compound; symmetry; method; remark; total magnetic moment per formula unit [μB]
α-VNaO2; -; PBE; not the ground state; 2.0
Ru5Mn; P2/m, no. 10; r²SCAN; another spin order may be lower; 1.63
Li2Cu2ThS4; R-3m; r²SCAN; -; 0.00
Sm2Nd4O9; C2/m, no. 12; r²SCAN; 4f moments left out; 0.00
LaSr2NaTe4; Pm, no. 6; r²SCAN; -; 0.00
Sr2ZnWO6; P21/c; r²SCAN; -; 0.00
TlInSe2; P63/mmc; r²SCAN+rVV10; -; 0.00
RuCoNi2; R-3m; mTASK; another spin order may be lower; 4.13
Bi2Np; Cmce, no. 64; SCAN+rVV10; other calculations of this phase find no net moment; 4.00
Ir6Mn6Ta; Cmmm, no. 65; r²SCAN; -; 0.00
Pt2As2N; P-3m1, no. 164; r²SCAN; -; 0.00
Ag3In2P3O12; C2/c, no. 15; r²SCAN+rVV10; -; 0.00
AlGa2MnO6; P-1, no. 2; HSE06; -; 0.00
CrLaF6; Fm-3m, no. 225; optB86b-vdW+U+SOC; other calculations of this phase find no net moment; 3.00
VSrLiO4; P63, no. 173; r²SCAN+rVV10; -; 0.00
Sm2LuO4I; Cmcm; PBE; 4f moments left out; 0.00